| compound | space group | theory | result |
|---|---|---|---|
| monoclinic Au$_{2}$AgCu$_{2}$In$_{2}$ | C2/m | PBEsol | unit cell volume 232.5 Å³; number of formula units Z 2 |
| Ba4CeMn3O12 | R-3m | r2SCAN+U | unit cell volume (hexagonal axes) 842.4 Å³; number of atoms in the cell 60; volume per atom 14.04 Å³ |
| orthoferrite SmFeO3 | Pnma | AM05 | unit cell volume 228.2 Å³; number of atoms in the cell 20 |
| tetragonal Hf$_{2}$TaCN$_{2}$ | I4/mmm | SCAN | unit cell volume (12 atoms) 135.4 Å³ |
| trigonal TlInRuH$_{6}$ | P312 | optB88-vdW | unit cell volume 115.4 Å³; number of formula units Z 1 |
| rhombohedral Ra$_{2}$YbB$_{6}$O$_{12}$ | R$\bar{3}$ | r2SCAN | unit cell volume (hexagonal axes) 819.6 Å³; number of atoms in the cell 63 |
| Sn4ZrS4Se6 | P3m1 | r2SCAN+D3(BJ) | unit cell volume 372.8 Å³; number of formula units Z 1 |
| tetragonal FeCo$_{2}$MnNi$_{4}$ | P$\bar{4}$m2 | RPBE | unit cell volume (8 atoms) 92.81 Å³ |
| hexagonal Pt$_{4}$Ag$_{3}$Au$_{5}$ | P$\bar{6}$2m | r2SCAN | unit cell volume 199.4 Å³; number of formula units Z 1 |
| monoclinic ZrTaSn$_{2}$Te$_{8}$ | P2/m | rev-vdW-DF2 | unit cell volume 373.2 Å³; number of formula units Z 1 |
| tetragonal Li$_{2}$ZnGeTe$_{4}$ | I$\bar{4}$2m | MACE-MPA-0 (machine-learned potential) | unit cell volume 486.1 Å³; number of formula units Z 2 |
| rhombohedral Cs$_{3}$Sc$_{8}$Th$_{3}$S$_{16}$ | R$\bar{3}$m | PBEsol | unit cell volume (hexagonal axes, Z = 3) 2099 Å³; volume per atom 23.32 Å³ |
| tetragonal SnGeTe$_{2}$ | P4mm | rVV10 | unit cell volume 127.4 Å³; number of formula units Z 1 |
| monoclinic Cu$_{2}$GeSe$_{3}$ | Cc | PBEsol | unit cell volume 508.7 Å³; number of atoms in the cell 24 |
| Ge3Si | P21/m | MACE-MPA-0 (machine-learned potential) | unit cell volume (8 atoms) 181.3 Å³; volume per atom 22.67 Å³ |
| Ru2Al3 | P-3m1 | r2SCAN+D3(BJ) | unit cell volume (Z = 1) 75.58 Å³ |
| tetragonal Cs$_{2}$AlH$_{4}$F | P4/mmm | vdW-DF | unit cell volume (Z = 1) 169.0 Å³; volume per atom 21.12 Å³ |
| hexagonal RbScO$_{2}$ | P6$_{3}$/mmc | SevenNet-l3i5 (machine-learned potential) | unit cell volume (Z = 2) 120.6 Å³ |
| MgNi5 | F-43m | r2SCAN | unit cell volume (24 atoms) 285.6 Å³; volume per atom 11.90 Å³ |
| tetragonal K$_{2}$ClBr | P4/mmm | PET-OMat-S (machine-learned potential) | unit cell volume 141.2 Å³; number of formula units Z 1; volume per atom 35.29 Å³ |
| tetragonal AuAl$_{8}$ | I4/mmm | r2SCAN | unit cell volume (Z = 2) 286.5 Å³ |
| In3AlAs4 | P-43m | r2SCAN+rVV10 | unit cell volume (8 atoms) 213.0 Å³ |
| cubic KGa$_{6}$ | Pm$\bar{3}$m | LDA | unit cell volume (Z = 1) 209.5 Å³; volume per atom 29.93 Å³ |
| trigonal ZrTiWTe$_{6}$ | P312 | r2SCAN+rVV10 | unit cell volume 249.7 Å³; number of atoms in the cell 9 |